Calculated properties

Fe₇SnN₂ (space group P4/mmm) was studied in r2SCAN meta-GGA, where its volume equals 11.5 Å³ per atom. Sr₆PtAg₅ (space group Cmmm) was studied in r2SCAN meta-GGA, where its volume equals 28.5 Å³ per atom. Within r²SCAN+U, V2O2F3 (space group P-1) is found to have a volume of 10.8 Å³ per atom. Pd₃Ge (space group Pnma) was studied in r2SCAN meta-GGA, where its volume equals 15.2 Å³ per atom.